VNi2 (Cmcm) | r2SCAN | unit cell volume: 134.9 Å³ | number of formula units Z: 4